ZrPd3Si2 in P6/mmm / PET-OMat-S (machine-learned potential) / cell volume V (Z = 1): 97.85 Å³ / volume per atom: 16.31 Å³
mercurous chloride (HgCl) in Fm-3m / rev-vdW-DF2 / unit cell volume: 208.9 Å³ / number of atoms in the cell: 8 / volume per atom: 26.12 Å³
NaHf2VF11 in C2/m / r2SCAN / volume of the conventional unit cell (Z = 2): 428.7 Å³
Bi4SnSiO10 in Cm / HSE06 / volume of the conventional unit cell (32 atoms): 491.0 Å³ / volume per atom: 15.34 Å³
cesium dititanate (Cs2Ti2O5) in R-3m / r2SCAN / unit cell volume (hexagonal axes, 27 atoms): 538.9 Å³
ScAuSe2 in R-3m / r2SCAN / cell volume V (hexagonal axes, 12 atoms): 314.3 Å³ / volume per atom: 26.19 Å³
Ru3Cu2Al5 in P4/mmm / mBEEF / volume of the unit cell (Z = 1): 130.1 Å³
CsCl-type CoFe / PBE / cell volume: 22.94 Å³ / number of formula units Z: 1 / volume per atom: 11.47 Å³
Mg2Zn2Te3Se in C2 / r2SCAN+rVV10 / unit cell volume: 463.2 Å³ / number of formula units Z: 2
NbCr6SnGe5 in P-6m2 / MACE-MPA-0 (machine-learned potential) / unit-cell volume (13 atoms): 188.6 Å³
PdAg2Br6 in P-31m / r2SCAN / unit cell volume: 231.8 Å³ / number of formula units Z: 1 / volume per atom: 25.75 Å³
Zr2SnGeO8 in I-42m / PBE / volume of the conventional unit cell: 270.1 Å³ / number of atoms in the cell: 24
KClF2 in R-3m / SevenNet-l3i5 (machine-learned potential) / conventional cell volume (hexagonal axes, 12 atoms): 270.1 Å³
Ta2Nb3CN4 in I4/mmm / PET-OMat-S (machine-learned potential) / unit cell volume: 221.9 Å³ / number of atoms in the cell: 20
Zr3Se2Te4 in P-3m1 / LDA / conventional cell volume (Z = 1): 235.5 Å³ / volume per atom: 26.17 Å³
Rb3Sc2AlSb3H3 in R3 / r2SCAN / cell volume (hexagonal axes, Z = 3): 1076 Å³
GaAl in Cmcm / r2SCAN / cell volume: 134.2 Å³ / number of formula units Z: 4
NbCuAg in Cmme / r2SCAN / conventional cell volume (Z = 4): 188.9 Å³ / volume per atom: 15.74 Å³
Hf5Zn3 in P4/mmm / r2SCAN / volume of the unit cell: 152.4 Å³ / number of formula units Z: 1 / volume per atom: 19.05 Å³
Sr2CdO3 in Immm / LDA / volume of the conventional unit cell (Z = 2): 178.2 Å³ / volume per atom: 14.85 Å³
Ba2SrPbSn4O12 in I4/mmm / r2SCAN / unit cell volume: 553.3 Å³ / number of atoms in the cell: 40
CsAsH in C2/m / PET-MAD-S 1.6 (machine-learned potential) / unit cell volume: 351.4 Å³ / number of atoms in the cell: 12 / volume per atom: 29.28 Å³
RbH2BrF8 in C2/m / r2SCAN / cell volume (24 atoms): 369.6 Å³
In5AlN6 in P3m1 / PET-MAD-S 1.6 (machine-learned potential) / cell volume V: 176.1 Å³ / number of formula units Z: 1 / volume per atom: 14.67 Å³